Computed values

1. CaPbS2(210) (#123): r²SCAN+rVV10 surface energy 0.60 J/m2
2. Mn6Ti8O25(110) (#221): r²SCAN+rVV10 surface energy 1.29 J/m2
3. MnSb2F12(001) (#2), F-terminated, with F, F and Sb beneath: r²SCAN+U+rVV10 surface energy 0.15 J/m2
4. Ag3SbSe2S2(120) (#31): r²SCAN+rVV10 (remark: perhaps lowered by a distortion) surface energy 0.34 J/m2
5. chalcopyrite BeSiP2(100): r2SCAN meta-GGA surface energy 1.36 J/m2
6. Rb2PtCd(011) (#63): r2SCAN meta-GGA (remark: perhaps lowered by a distortion) surface energy 0.29 J/m2
7. TiNi4As2(221) (#136): r2SCAN meta-GGA surface energy 1.45 J/m2
8. NaMnCl3 (sodium manganese trichloride) (#148), (01-12) surface plane: r²SCAN+U+rVV10 surface energy 0.31 J/m2
9. Y2Sb (I4/mmm), (100) surface, 4.4 Å film: r²SCAN+D3(BJ)-ATM+SOC (remark: doubtful: it includes the strain energy of another functional's geometry) surface energy 1.10 J/m2
10. Ti3SnO (Pm-3m), (111) surface: r2SCAN meta-GGA surface energy 1.22 J/m2
11. LiCdPSe4(100) (#82), 6.2-Å-thick slab: r²SCAN+D3(BJ) surface energy 0.36 J/m2
12. Ca2In(201) (#62): r2SCAN meta-GGA surface energy 0.69 J/m2